DFT results

We ran r2SCAN on In2 Pd9 Y1 (P4/mmm) and found that its reflectance at a wavelength of 450 nm is 57 %, its reflectance at a wavelength of 550 nm is 60 %, its reflectance at a wavelength of 633 nm is 56 % and its reflectance at a wavelength of 650 nm is 56 %. When Al5 Ta1 Ti4 (P4/mmm) is calculated with r2SCAN, the reflectance at a wavelength of 450 nm is 49 %, the reflectance at a wavelength of 550 nm is 50 %, the reflectance at a wavelength of 633 nm is 51 % and the reflectance at a wavelength of 650 nm is 52 %. When Ca2PtZn7 (P-4m2) is calculated with r2SCAN, the reflectance at a wavelength of 450 nm is 66 %, the reflectance at a wavelength of 550 nm is 78 %, the reflectance at a wavelength of 633 nm is 82 % and the reflectance at a wavelength of 650 nm is 82 %. When S1 Sb1 Te2 Y4 (P2/m) is calculated with r²SCAN+rVV10, the reflectance at a wavelength of 450 nm is 26 %, the reflectance at a wavelength of 550 nm is 29 %, the reflectance at a wavelength of 633 nm is 30 % and the reflectance at a wavelength of 650 nm is 31 %. We ran r2SCAN on LaPtAl11 (C2/m) and found that its reflectance at a wavelength of 450 nm is 74 %, its reflectance at a wavelength of 550 nm is 77 %, its reflectance at a wavelength of 633 nm is 78 % and its reflectance at a wavelength of 650 nm is 78 %. We ran r2SCAN on Ti2SiAs3 (P-4m2) and found that its reflectance at a wavelength of 450 nm is 55 %, its reflectance at a wavelength of 550 nm is 56 %, its reflectance at a wavelength of 633 nm is 53 % and its reflectance at a wavelength of 650 nm is 52 %. We ran r2SCAN on La1 Pd2 Sb1 Sn1 (P4/nmm) and found that its reflectance at a wavelength of 450 nm is 40 %, its reflectance at a wavelength of 550 nm is 46 %, its reflectance at a wavelength of 633 nm is 49 % and its reflectance at a wavelength of 650 nm is 48 %. We ran r2SCAN on Al1 Y3 Zn2 (P-3m1) and found that its reflectance at a wavelength of 450 nm is 53 %, its reflectance at a wavelength of 550 nm is 54 %, its reflectance at a wavelength of 633 nm is 52 % and its reflectance at a wavelength of 650 nm is 53 %. When As1 Bi2 La4 S1 (Imma) is calculated with r²SCAN+rVV10, the reflectance at a wavelength of 450 nm is 36 %, the reflectance at a wavelength of 550 nm is 33 %, the reflectance at a wavelength of 633 nm is 32 % and the reflectance at a wavelength of 650 nm is 32 %. When Mg1 Si2 Y2 (P4/mbm) is calculated with r2SCAN, the reflectance at a wavelength of 450 nm is 48 %, the reflectance at a wavelength of 550 nm is 49 %, the reflectance at a wavelength of 633 nm is 46 % and the reflectance at a wavelength of 650 nm is 46 %. When Ge6 Nb4 Ru7 (Im-3m) is calculated with r2SCAN, the reflectance at a wavelength of 450 nm is 55 %, the reflectance at a wavelength of 550 nm is 60 %, the reflectance at a wavelength of 633 nm is 61 % and the reflectance at a wavelength of 650 nm is 61 %. We ran r2SCAN on Ir1 Rh2 Sc3 (P-3m1) and found that its reflectance at a wavelength of 450 nm is 30 %, its reflectance at a wavelength of 550 nm is 47 %, its reflectance at a wavelength of 633 nm is 62 % and its reflectance at a wavelength of 650 nm is 64 %. When Ca1 Pt9 Y2 (R-3m) is calculated with r2SCAN, the reflectance at a wavelength of 450 nm is 55 %, the reflectance at a wavelength of 550 nm is 60 %, the reflectance at a wavelength of 633 nm is 62 % and the reflectance at a wavelength of 650 nm is 62 %. We ran r2SCAN on ZrTi2Ir3 (P4/mmm) and found that its reflectance at a wavelength of 450 nm is 50 %, its reflectance at a wavelength of 550 nm is 59 %, its reflectance at a wavelength of 633 nm is 57 % and its reflectance at a wavelength of 650 nm is 56 %. We ran r2SCAN on Ca1 Ge2 Ir1 Mg1 (I-4m2) and found that its reflectance at a wavelength of 450 nm is 41 %, its reflectance at a wavelength of 550 nm is 44 %, its reflectance at a wavelength of 633 nm is 41 % and its reflectance at a wavelength of 650 nm is 41 %. When Co1 Fe2 V1 (P4/mmm) is calculated with r2SCAN, the reflectance at a wavelength of 450 nm is 55 %, the reflectance at a wavelength of 550 nm is 53 %, the reflectance at a wavelength of 633 nm is 52 % and the reflectance at a wavelength of 650 nm is 52 %.